| Crystal | Symmetry | Functional | Remark | Result |
|---|---|---|---|---|
| FrMnSe2 | No. 15 | r2SCAN+rVV10 | - | cell volume 534.6 Å³; number of formula units Z 4; volume per atom 33.41 Å³ |
| CsCl-type NbRu | - | PBE | - | unit cell volume (Z = 1) 31.99 Å³ |
| Hf4MnFe3 | No. 123 | r2SCAN | - | volume of the unit cell 126.8 Å³; number of atoms in the cell 8; volume per atom 15.85 Å³ |
| γ′-TiCo3 | - | WC | doubtful | cell volume V (Z = 1) 44.23 Å³; volume per atom 11.06 Å³ |
| zirconium monogermanide (ZrGe) | No. 63 | PBE | - | unit cell volume (8 atoms) 173.9 Å³; volume per atom 21.73 Å³ |
| Sc4MgB4N3 | No. 164 | r2SCAN | - | unit cell volume (12 atoms) 127.3 Å³; volume per atom 10.61 Å³ |
| Ta2WZn | No. 123 | r2SCAN | - | unit cell volume 65.54 Å³; number of atoms in the cell 4 |
| Co3Pt | No. 139 | MACE-MPA-0 (machine-learned potential) | - | unit cell volume 196.3 Å³; number of formula units Z 4 |